DFT results

K2InCoO4 in Cm
functional: HSE06 hybrid DFT
unit-cell volume (Z = 2): 305.1 Å³